Computed values

- Cu3TaAs2I2 (Cmm2): PET-MAD-S 1.6 (machine-learned potential) unit-cell volume 406.1 Å³, number of atoms in the cell 16, volume per atom 25.38 Å³
- YNi2SiAs (Fmm2): rMS-RPBEl cell volume V 305.9 Å³, number of atoms in the cell 20
- CdSiBi2 (I-42d): DFT (PBE) unit cell volume (16 atoms) 554.2 Å³
- ScMgAlO4 (R3m): DFT (r2SCAN) cell volume (hexagonal axes) 225.7 Å³, number of formula units Z 3, volume per atom 10.75 Å³
- AlPd3 (Pm-3m): DFT (r2SCAN) unit cell volume 58.05 Å³, number of atoms in the cell 4
- TiSbTe (Immm): DFT (PBEsol) unit cell volume 268.7 Å³, number of formula units Z 4, volume per atom 22.39 Å³
- SnPb4SeTe4 (R3m): PET-OMAD-S (machine-learned potential) cell volume V (hexagonal axes, 30 atoms) 957.6 Å³
- NaInSn3Ge2 (P21212): DFT (r2SCAN) unit cell volume (14 atoms) 414.5 Å³
- Sn (P63/mmc): DFT (PBEsol) conventional cell volume 278.8 Å³, number of atoms in the cell 8
- Ta4Pt4SiGe3 (Pm): DFT (r2SCAN) conventional cell volume (12 atoms) 189.1 Å³
- Ca3Pd2H7 (Immm): r2SCAN+rVV10 volume of the unit cell (24 atoms) 271.2 Å³
- CaCd2Sb2 (P-3m1): PBE+D3 volume of the conventional unit cell 142.4 Å³, number of formula units Z 1
- La2SbO2 (I4/mmm): BEEF-vdW cell volume (10 atoms) 234.8 Å³
- CsBaAs (P4/nmm): DFT (PBEsol) unit cell volume 260.5 Å³, number of formula units Z 2
- Y4CGa2 (I4/mmm): SevenNet-l3i5 (machine-learned potential) (remark: doubtful: it relaxed to a cell whose proportions differ from the given one's by over 8%) conventional cell volume 341.1 Å³, number of atoms in the cell 14
- Ho4GaSe3 (I4/mmm): r2SCAN+rVV10 unit cell volume 375.4 Å³, number of formula units Z 2
- V2AgGa (P4/mmm): MACE-MPA-0 (machine-learned potential) unit-cell volume 59.07 Å³, number of atoms in the cell 4
- Ge2Te3 (C2/c): r2SCAN+rVV10 cell volume 1322 Å³, number of formula units Z 8
- MoSiO4 (Cmmm): DFT (PBE) volume of the conventional unit cell (12 atoms) 114.7 Å³
- Y2SnSe4 (Pmm2): r2SCAN+rVV10 cell volume V 201.5 Å³, number of formula units Z 1, volume per atom 28.79 Å³
- Sc2InGa2N5 (R-3m): DFT (LDA) conventional cell volume (hexagonal axes) 314.4 Å³, number of formula units Z 3
- HgZn4Se3Te2 (R3m): DFT (PBEsol) (remark: doubtful: the k-mesh, or the interpolation on it, may be too coarse) unit cell volume (hexagonal axes) 781.2 Å³, number of atoms in the cell 30
- Pt4Cu3Al3 (P3m1): PET-OMat-S (machine-learned potential) unit cell volume (Z = 1) 158.3 Å³, volume per atom 15.83 Å³
- PbPtN (P42/mmc): SevenNet-l3i5 (machine-learned potential) volume of the unit cell 124.0 Å³, number of atoms in the cell 6, volume per atom 20.66 Å³